Calculated properties

BaThBr6 (space group Pmma), interstitial Br; r2SCAN+rVV10 with HSE06 band edges; emission width at 300 K (electron capture at charge 0) 0.54 eV
Ag2CdSnS4 (space group I-42m), v_S; r2SCAN+rVV10 with HSE06 band edges; emission width at 300 K (hole capture at charge +1) 0.26 eV